r2SCAN meta-GGA run on orthorhombic IrRh14Ni (space group Amm2, orthorhombic) finished: E_hull = 32 meV per atom, cohesive energy per atom = 5.47 eV atom⁻¹, D(EF) = 1.24 per eV per atom, bare electronic specific heat coefficient γ = 46.9 mJ/(mol K²), density = 12.88 g/cm³, ΔHf (incl. SOC) = 0.024 eV atom⁻¹
r2SCAN meta-GGA run on monoclinic PdTi3C (space group C2/m, monoclinic) finished: E_hull = 58 meV per atom, cohesive energy per atom = 5.79 eV atom⁻¹, D(EF) = 0.75 per eV per atom, bare electronic specific heat coefficient γ = 8.90 mJ/(mol K²), density = 6.18 g/cm³